| Compound | Symmetry | Functional | Result |
|---|---|---|---|
| silver indium gallium oxide Ag3InGa2O6 | No. 12 | DFT-r2SCAN | volume of the unit cell (Z = 2) 309.2 Å³; volume per atom 12.88 Å³ |
| O4 Si1 Sn1 | No. 20 | DFT-PBEsol | volume of the unit cell 392.0 Å³; number of formula units Z 4 |